Simulation summary

Boltzmann equation in the hybrid HSE06 predicts that tetragonal Ge1 O4 Ti1 (I41md) has an off-diagonal fraction κ_OD/κ_L at room temperature from phonon Boltzmann transport at the HSE06 level of 11.30 %, a κ_L anisotropy (max/min) at room temperature from the HSE06 phonon BTE of 1.05, a min. principal κ_L (300 K, BTE, HSE06) of 8.28 W/m·K, a mean relative phonon linewidth at room temperature (BTE, HSE06) of 3.53 % and a HSE06 lattice thermal conductivity κ_lat at room temperature, averaged over x, y and z of 8.5 W/m·K.
Boltzmann equation in the hybrid HSE06 predicts that monoclinic Al2 As4 Sr3 (C2/c) has an off-diagonal fraction κ_OD/κ_L at room temperature from phonon Boltzmann transport at the HSE06 level of 10.18 %, a κ_L anisotropy (max/min) at room temperature from the HSE06 phonon BTE of 1.30, a min. principal κ_L (300 K, BTE, HSE06) of 1.41 W/m·K, a mean relative phonon linewidth at room temperature (BTE, HSE06) of 1.50 % and a HSE06 lattice thermal conductivity κ_lat at room temperature, averaged over x, y and z of 1.69 W/m·K.